Calculated properties

| Crystal | Symmetry | Method | Vibrational free energy (50 K) [meV/atom] | Vibrational free energy (100 K) [meV/atom] | Vibrational free energy (200 K) [meV/atom] | Vibrational free energy (298 K) [meV/atom] | Vibrational free energy (600 K) [meV/atom] | Vibrational free energy (1000 K) [meV/atom] |
|---|---|---|---|---|---|---|---|---|
| MgHgSn2P4 | I-4 | r²SCAN+rVV10 | 39 | 34 | 16 | -12 | -140 | -368 |
| CaTi4(PO4)6 | R-3 | r²SCAN | 93 | 92 | 85 | 72 | 0.0 | -145 |
| Nb4Ni2N | Fd-3m | r²SCAN | 45 | 43 | 30 | 7 | -103 | -307 |
| CuZnV2O7 | C2 | r²SCAN | 71 | 69 | 59 | 41 | -48 | -221 |
| UFe3B2 | P6/mmm | r²SCAN | 56 | 54 | 42 | 21 | -79 | -268 |
| aluminum trihydride (AlH3) | Pnnm | r²SCAN | 171 | 171 | 168 | 161 | 122 | 30 |
| Sr3CaIr2O9 | P2_1/c | r²SCAN | 57 | 55 | 44 | 24 | -75 | -261 |
| Sr2Ca2P2O | I4/mmm | r²SCAN | 36 | 33 | 16 | -11 | -136 | -361 |